First-principles data

SrCa2Te3 (Immm) | r2SCAN + spin-orbit coupling | 900 K thermoelectric power (TEP) without doping -240 uV/K
GaP (gallium phosphide) (R3̄m), (0001) surface plane, 12.7 Å thick film | DFT (PBEsol) | work function 4.5 eV; vs lab value: GaP (F-43m): work function 4.8 eV
a-SiO₂/a-HfO₂ (oxide layer: 75% V + 25% Ga) | r2SCAN meta-GGA (remark: a learned potential made the glass) | shift in threshold voltage -0.166 V | thickness gain 3.27 Å | ΔE per cation vs. crystalline oxide -0.045 eV
B₂MnO₆Si (R3̄) | r2SCAN+U | stiffness matrix element C11 442 GPa | stiffness matrix element C12 126 GPa | stiffness matrix element C13 88.6 GPa | stiffness matrix element C33 224 GPa | stiffness matrix element C44 55.9 GPa | stiffness matrix element C14 17.1 GPa
FKRb₂Te (P4/mmm) | TASK | reciprocal of the direction-averaged inverse hole effective mass 0.882 mₑ
AgBa₂Cu(112̄0) surface (R3m), 4.6 Å thick film | r2SCAN+SOC | work function 2.6 eV
O₉P₃Rh (P1̄) | r2SCAN meta-GGA | stiffness matrix element C44 61.2 GPa | stiffness matrix element C55 52.4 GPa | stiffness matrix element C66 19.3 GPa | stiffness matrix element C14 -13.4 GPa | stiffness matrix element C15 -6.7 GPa | stiffness matrix element C16 -1.9 GPa
SrAlB3O6F2 (P21/c) | r2SCAN meta-GGA | electric field gradient (EFG) V_zz at strontium nuclei -5.35 ×10²¹ V/m² | quadrupole asymmetry parameter for strontium 0.93 | unsigned quadrupole coupling constant (QCC) of Sr 39.5 MHz | frequency of the uppermost Sr NQR line 6.09 MHz | electric field gradient (EFG) V_zz at aluminum nuclei -1.03 ×10²¹ V/m² | quadrupole asymmetry parameter for aluminum 0.39